Simulation summary

Ba₃SrNb₂O₉ [P-3m1, No. 164]
functional: DFT-r2SCAN
formation energy relative to the convex hull: 8 meV atom⁻¹
E_coh: 6.27 eV/atom
ρ_calc: 5.86 g/cm^3

RbPH₂Cl₈ [P-1, No. 2]
functional: DFT-HSE06
theoretical direct gap Eg^dir: 3.47 eV
theoretical Eg^SOC: 3.35 eV